First-principles data

- Ta4HgMg7O18 (P3), gap: G0W0: the Bethe-Salpeter equation (on r2SCAN's bands) BSE-calculated electron–hole binding energy of the lowest-lying spin-singlet exciton 1.018 eV, energy offset ΔE of the lowest optically bright exciton from the lowest singlet state 0.000 meV, energy difference ΔE between the first non-dark singlet state and the lowest singlet state 0.000 meV, exciton singlet–triplet splitting 329.8 meV
- Na5SbS4I2 (Amm2): DD-RSH-CAM with spin-orbit coupling theoretical band gap 3.92 eV
- SiGe (Pmma): r²SCAN cell volume per atom 21.3 Å³ per atom
- Ce2Ba3O7 (Cmc2_1): r²SCAN maximum electromechanical coupling coefficient k_t² 0.4 %, maximum longitudinal piezoelectric coefficient d_33 4.8 pC/N, highest longitudinal piezoelectric stress constant 0.39 C m⁻², maximum effective transverse piezoelectric coefficient e31,f 0.55 C m⁻², maximum longitudinal piezoelectric voltage coefficient 16.7 mV m/N, highest thin-film figure of merit for energy harvesting (e31,f²/ε) 1.0 GPa
- Tl2Se2S (Cmc2_1): r²SCAN high-frequency dielectric constant 10.16
- NaCaZr2F11 (C2/m): r²SCAN crystal density 3.23 g cm⁻³, signed distance to the hull of all other phases (positive above) 16 meV atom⁻¹, cohesive energy (E_coh) 5.58 eV atom⁻¹
- SrLiCl3 (P6_3/m): r2SCAN+rVV10 magnetization M 0.00 μ_B/atom
- Na2KB3O6 (P1): r²SCAN magnetization M 0.00 μ_B/atom
- MgRbP (P6_3/mmc): r2SCAN+rVV10 crystal density 2.65 g cm⁻³, signed distance to the hull of all other phases (positive above) 160 meV atom⁻¹, cohesive energy (E_coh) 2.70 eV atom⁻¹
- Zn2SeS (P-4m2): PET-OMAD-S (machine-learned potential) isotropic aggregate V_S 2.517 km/s, elastic Debye temperature θ_D 304.9 K
- Os2KO6 (P-31m): DFT-LDA formation enthalpy -1.45 eV atom⁻¹
- rock-salt strontium sulphide, (001)-plane biaxial strain: +3.6%: PBE0@PBE theoretical band gap 4.21 eV; vs lab value: unstrained SrS (face-centred cubic, Fm-3m): band gap = 4.3 eV
- Cs2PoBr6 (Fm-3m): r2SCAN+rVV10 crystal density 4.83 g cm⁻³, signed distance to the hull of all other phases (positive above) -129 meV atom⁻¹, cohesive energy (E_coh) 2.76 eV atom⁻¹; vs lab value: density = 4.75 g/cm³ (face-centered cubic)
- ScZn2SbO6 (R3): r²SCAN formation enthalpy -2.18 eV atom⁻¹
- Zn3MgLi4As4 (P-43m): GGA-PBEsol (remark: doubtful) static dielectric constant κ 17.0
- Y4Fe4Co12B3C (P-6m2): r²SCAN theoretical band gap 0.00 eV